- hexagonal GeSb4Te7 (P-3m1): rVV10 unit cell volume (12 atoms) 397.5 Å³
- Cr3Si-type Mo$_{3}$Al: rVV10 unit cell volume 125.1 Å³, number of formula units Z 2